First-principles data

When rubidium manganese bromide in P63cm, #185 is calculated with r2SCAN+U+rVV10, the elastic constant (C11) is 34.1 GPa, the elastic constant (C12) is 12.5 GPa, the elastic constant (C13) is 11.1 GPa, the elastic constant (C33) is 33.4 GPa and the elastic constant (C44) is 3.0 GPa.

We ran HSE on Ce4NbO10 in R-3m, #166 and found that its computed gap of one spin is 3.04 eV.

We ran r2SCAN+rVV10 shifted to the HSE06 gap on TlInAl2Br8 in R-3 and found that its refractive index at 589 nm (across c) is 1.97 and its refractive index at 589 nm (along c) is 1.98.

When As4Cu2GeSn in I-4, #82 is calculated with r²SCAN, the wavelength (dip in reflectance) is 600 nm and the reflectance (dip in reflectance) is 30 %.

When Ge3La3Si2 in Cmcm, #63 is calculated with r²SCAN, the field gradient Vzz (Si) is -4.75 ×10²¹ V/m² and the field gradient's asymmetry (Si) is 0.09.

When BaGePt in P213, #198 is calculated with PBEsol + SOC, the plasma energy is 2.2 eV, the root mean square Fermi speed is 0.47 ×10⁶ m/s, the coupling weighted logarithmic mean phonon energy is 11 meV, the coupling weighted root mean square phonon energy is 14 meV, the lambda times mean square phonon energy is 40 meV² and the phonon energy below which half of lambda lies is 11 meV.

We ran GGA-PBEsol on Mg2STe in P1, #1 and found that its computed band gap is 1.76 eV.

We ran GFN1-xTB (tight binding) on Ga4As2BiP in I-4 (+1.6% biaxial strain in the (110) plane, other dimensions held) and found that its lowest optical phonon at the zone centre (negative if imaginary) is 50.32 cm⁻¹.